Computed values

Within DFT (r2SCAN), ScMnB4 in Pbam is found to have a theoretical band gap of 0.0 eV.
silver iodide in P-42_1m was studied in r2SCAN+rVV10, where its magnetic moment equals 0.0 μB/atom.
Within r2SCAN+SOC, YMn3(BO3)4 in R3 is found to have a spin magnetisation of 0.71 T.
I-Cu2WS4 in I-42m (at 600 K) was studied in r2SCAN+rVV10, where its median speed (heat carriers along the best direction) equals 2.0 km/s and its median lifetime (heat carriers along the best direction) equals 8.2 ps.
Within DFT (r2SCAN), Tb2Ni3Si5 in Ibam is found to have a colour CIELAB (L*) of 75, a colour CIELAB (a*) of 0.00, a colour CIELAB (b*) of 0.00 and a colour CIELAB (C*) of 0.00.
Within DFT (r2SCAN), CsSb(SO4)2 in P212121 is found to have an electron density of states mass of 2.4 m_e, an effective density of conduction states at 300 K of 9.5e+19 per cm³, a distance to the next conduction band of 0.00 eV, a hole mass of 17 m_e, a hole density of states mass of 17 m_e and an effective density of valence states at 300 K of 1.7e+21 per cm³.
tricalcium tungstate in R-3 was studied in DFT (r2SCAN), where its vibrational free energy (50 K) equals 64 meV/atom, its vibrational free energy (100 K) equals 63 meV/atom, its vibrational free energy (200 K) equals 55 meV/atom, its vibrational free energy (298 K) equals 39 meV/atom, its vibrational free energy (600 K) equals -47 meV/atom and its vibrational free energy (1000 K) equals -216 meV/atom.
Within r2SCAN+SOC, electrons in NaZn(SO4)F in C2/c is found to have a highest power factor over relaxation time (300 K) of 3.0 ×10¹⁰ W/(m K² s), a highest power factor over relaxation time (600 K) of 8.3 ×10¹⁰ W/(m K² s) and a highest power factor over relaxation time (900 K) of 15 ×10¹⁰ W/(m K² s).
ZnAl2S4 in Fd-3m was studied in the study of doping limits (r2SCAN+rVV10, against HSE06's band edges), where its n-type doping limit below the conduction-band bottom equals 0.34 eV and its p-type doping limit above the valence-band top equals 1.01 eV.
Within DFT (r2SCAN), the (0001) LaCrGe3 surface in P6_3/mmc (top layer LaGe3, then Cr and, on the other side, top layer Cr, then LaGe3 and Cr) is found to have a mean surface energy of 1.05 J/m² and a mean tensile surface stress averaged over directions of -0.1 N/m.
Within r2SCAN+rVV10, MgInBi2 in P4/mmm is found to have a colour CIELAB (L*) of 87, a colour CIELAB (a*) of 1, a colour CIELAB (b*) of 0.00 and a colour CIELAB (C*) of 1.
CsMg2Cd2As3 in P4mm was studied in AK13, where its electron effective mass equals 0.33 m_e.
cesium uranate in I4/mmm was studied in PBEsol+U, where its mean electronic relative permittivity equals 3.820, its long-wavelength refractive index (mean over directions) equals 1.954 and its birefringence (extraordinary less ordinary index) equals -0.142.
Within r2SCAN+U, chromium(II) oxide in P4_2/mmc is found to have a density of 4.80 g/cm³.
Within DFT (r2SCAN), ordered Sc2Te0.5S2.5 in C2/m is found to have a formation energy of -1.9 eV/atom.
Holes in corundum-type indium oxide was studied in HSE06+SOC, where its Seebeck coefficient at 600 K (doping 1e+18 per cm³) equals 895 μV/K, its Seebeck coefficient at 600 K (doping 1e+19 per cm³) equals 697 μV/K, its Seebeck coefficient at 600 K (doping 1e+20 per cm³) equals 499 μV/K and its Seebeck coefficient at 600 K (doping 1e+21 per cm³) equals 302 μV/K.